Simulation summary

r2SCAN run on LaIn2Bi (space group P4/mmm) finished: surface energy for the energetically favored orientation and termination = 0.39 J m-2, work function of the most stable termination of the lowest-energy surface = 4.05 eV
r2SCAN run on La4ScTe5 (space group R-3m) finished: surface energy for the energetically favored orientation and termination = 0.43 J m-2